DFT results

We ran DFT (r2SCAN) on cubic LiHfPdIn (F-43m) and found that its conduction-band effective mass is 0.82 m_e.

We ran HISS on triclinic TeS (P1) and found that its theoretical band gap is 1.52 eV.

When orthorhombic MgZnAl6 (Amm2) is calculated with DFT (r2SCAN), the electronic density of states at the Fermi level N(E_F) is 0.36 per eV per atom.

When monoclinic PSeCl (C2/m) is calculated with r2SCAN+rVV10, the effective mass of holes at 4° to the bc-plane normal is 1.1 m_e, the m_h* (∥ b) is 4.1 m_e and the hole band mass in a direction inclined at 4° to [001] is 5.9 m_e.

We ran DFT (r2SCAN) on Sc2Se (P-3m1) and found that its N_3d(E_F) of Sc in states/(eV·Sc atom) is 0.92 and its N_4p(E_F) of Se in states/(eV·Se atom) is 0.066.

When rhombohedral BaCe(CO3)2F (R-3m) is calculated with r2SCAN+U, the NN C–O separation is 1.28 Å, the NN Ce–F separation is 2.34 Å and the NN Ba–O separation is 2.82 Å.

When monoclinic Y6CP2 (P21/c) is calculated with DFT (r2SCAN), the 4d-projected electron count per Y site in the occupied bands is 2.0, the 2p-projected electron count per C site in the occupied bands is 3.3, the normalized first moment of the occupied C 2p projected density of states about E_F is -2.28 eV, the 3p-projected electron count per P site in the occupied bands is 3.9 and the normalized first moment of the occupied P 3p projected density of states about E_F is -3.44 eV.

We ran DFT (r2SCAN) on trigonal Cd5InHg2Zn4S12 (P3m1) (far pair) and found that its a-axis length is 8.084 Å, its lattice parameter c is 20.19 Å and its closest separation of the In atom pair is 7.067 Å.